{"formula": "yuanjiangite (AuSn)", "xc": "r2SCAN meta-GGA", "one-dimensional r.m.s. amplitude of vibration of gold atoms at 0 K [angstrom]": 0.039, "one-dimensional r.m.s. amplitude of vibration of tin atoms at 0 K [angstrom]": 0.042}
{"formula": "Ba2MgS3", "sg": "P-3m1", "xc": "SevenNet-0 (machine-learned potential)", "remark": "without LO-TO splitting", "ω_max(Γ) [1/cm]": 263}
{"formula": "CoPt₃O₈", "sg": "R-3m", "case": "at 600 K", "xc": "r2SCAN+rVV10", "lattice thermal conductivity along the a axis [W/(m·K)]": 55, "κ_ph ∥ b [W/(m·K)]": 55, "lattice thermal conductivity along the c axis [W/(m·K)]": 2.4}
{"formula": "KNH₂", "sg": "P2₁/m", "xc": "HSE06 hybrid DFT", "theoretical E_g (monolayer) [eV]": 3.51}
{"formula": "Li3GdSb2", "sg": "P-3m1", "case": "at 300 K", "xc": "r2SCAN meta-GGA", "κ_ph [W/(m·K)]": 4.9, "κ_lat without phonon-isotope scattering [W/(m·K)]": 5.0, "lattice thermal conductivity at a grain size of 100 nm [W/(m·K)]": 3.2, "lattice contribution to the thermal diffusivity [mm²/s]": 2.8, "C_V [MJ/(m³ K)]": 1.74, "C_v-weighted anharmonic phonon linewidth as % of frequency": 2.3}
{"formula": "AlNS₂Cl₄", "sg": "Pnma", "xc": "r2SCAN+rVV10", "energy above the convex hull [meV atom⁻¹]": 123, "E_coh per atom [eV per atom]": 3.37, "ρ [g/cm^3]": 2.01}
{"formula": "Ba2TeSe", "sg": "P4/mmm", "xc": "r2SCAN+rVV10", "effective mass of electrons in the (001) plane [mₑ]": 0.34, "electron effective mass along [001] [mₑ]": 0.59}
{"formula": "CoIrTe₄", "sg": "P2/m", "xc": "r2SCAN+rVV10", "mean ε2 over 800–2500 nm (interband only, no Drude term)": 23}
{"formula": "Zr₂NiRuSb₂", "sg": "I-42d", "case": "electron transport", "xc": "r2SCAN with spin–orbit coupling", "remark": "The undoped crystal's own electrons and holes change the coefficient by 10 μV/K or more up to 10¹⁸ per cm³ at 600 K and up to 10¹⁹ at 900 K, and the second set's often at heavier doping and lower temperature too. Those values hang on the gap, and on giving electrons and holes the same relaxation time. HSE06 gives these bands a gap of 0.83 eV", "thermopower S with 1e+18 carriers/cm³ at room temperature [μV K⁻¹]": -520, "thermopower S with 1e+19 carriers/cm³ at room temperature [μV K⁻¹]": -323, "thermopower S with 1e+20 carriers/cm³ at room temperature [μV K⁻¹]": -145, "thermopower S with 1e+21 carriers/cm³ at room temperature [μV K⁻¹]": -40}
{"formula": "Cd₂(AsO₄)F", "sg": "C2/c", "xc": "r2SCAN meta-GGA", "DOS effective mass m_d* of the conduction band [mₑ]": 0.33, "conduction band effective density of states N_c at room temperature [per cm³]": 4.8e+18, "energy separation to the next conduction band [eV]": 2.27, "m_h* [mₑ]": 3.3, "DOS effective mass m*_DOS (holes) [mₑ]": 4.8, "N_v at room temperature [per cm³]": 2.7e+20}
{"formula": "Sc4Mn4PbSi3", "sg": "I4mm", "case": "no spin", "xc": "DFT (PBEsol)", "density of electronic states g(E) within roughly 0.4 eV on either side of the Fermi level [states/eV per atom]": 0.893, "total energy relative to the ferromagnetically initialized calculation [meV per Mn atom]": 23.67}
{"formula": "ZnAlNO", "sg": "Pca2₁", "xc": "r2SCAN+D3(BJ)", "E_f [eV per atom]": -1.7}
{"formula": "Heusler TmCu₂In", "xc": "r2SCAN meta-GGA", "Eliashberg coupling constant λ": 0.35, "partial λ of the lowest three phonon branches relative to λ_tot [%]": 49, "superconducting transition temperature neglecting 4f magnetic moments [K]": 0.00, "SC transition temperature including gap anisotropy in the absence of 4f moments [K]": 0.00, "Sommerfeld constant γ including the electron-phonon factor (1 + λ) [mJ/(K² mol of formula units)]": 4.4, "density of states at the Fermi level for both spins [per eV per atom]": 0.35}
{"formula": "Ba₃Si₂", "sg": "Cmmm", "xc": "r2SCAN meta-GGA", "net magnetization [μB/atom]": 0.0}
{"formula": "Ag₂InAlSe₄", "sg": "I-4", "case": "(110) facet, top layer Se, then AgIn, from the bulk band edges", "xc": "r2SCAN+rVV10", "surface ionization potential [eV]": 5.8}
{"formula": "Sc₂GeS₄", "sg": "Pnma", "xc": "r2SCAN with spin–orbit coupling", "a-axis Seebeck coefficient α_a (undoped, T = 900 K) [μV K⁻¹]": -594}
{"formula": "LaMg2", "sg": "P63/mmc", "xc": "r2SCAN meta-GGA", "maximum phonon energy [meV]": 35}
{"formula": "Ta₂MoPt", "sg": "P4/mmm", "xc": "r2SCAN meta-GGA", "plasma frequency [eV]": 5.14, "v_F,rms [×10⁵ m/s]": 4.70, "resistivity–mean free path product (ρλ) [×10⁻¹⁶ Ω m²]": 9.25, "smallest intraband plasma frequency [eV]": 5.14, "plasma frequency along the direction where it is highest [eV]": 5.15, "product of resistivity and electron mean free path along the most favourable axis [×10⁻¹⁶ Ω m²]": 9.18}
{"formula": "CH₂N₄O", "sg": "P4₁2₁2", "xc": "r2SCAN+rVV10", "B/G": 2.20, "compressional wave velocity [km/s]": 3.62, "speed of sound (transverse waves) [km/s]": 1.93, "average sound velocity [km/s]": 2.15, "Debye temp. [K]": 299, "κ_min [W/(m·K)]": 0.90}
{"formula": "C₁₆H₁₅BrN₂O₂", "sg": "P2₁", "xc": "r2SCAN+rVV10", "mean Bader charge on carbon atoms [e]": 0.16, "mean Bader charge on hydrogen atoms [e]": 0.10, "mean Bader charge on oxygen atoms [e]": -0.98, "mean Bader charge on nitrogen atoms [e]": -0.99, "mean Bader charge on bromine atoms [e]": -0.08}
{"formula": "C17H13ClO6", "sg": "P-1", "xc": "r2SCAN+rVV10", "shortest C–H distance [angstrom]": 1.08, "shortest C–O distance [angstrom]": 1.19, "distance between nearest carbon atoms [angstrom]": 1.38, "shortest C–Cl distance [angstrom]": 1.80}
{"formula": "Fe(BC₄N₄)₂·2H₂O", "sg": "I-42d", "xc": "r2SCAN+rVV10", "Fe 3d electron count per atom (filled states)": 6.1, "normalized first moment of the occupied Fe 3d projected density of states about the VBM [eV]": -3.21, "B 2p electron count per atom (filled states)": 2.3, "normalized first moment of the occupied B 2p projected density of states about the VBM [eV]": -8.76, "C 2p electron count per atom (filled states)": 2.3, "normalized first moment of the occupied C 2p projected density of states about the VBM [eV]": -5.68}
{"formula": "Hf₃NbC₂Si₂", "sg": "P3m1", "xc": "HSE06 hybrid DFT", "density of electronic states g(E) within roughly 0.4 eV on either side of the Fermi level [states/eV per atom]": 0.320}
{"formula": "Cs2HfCl8", "sg": "C2/m", "xc": "r2SCAN+rVV10", "magnitude of the Hf quadrupole coupling constant [MHz]": 1157, "highest-frequency Hf NQR line [MHz]": 248}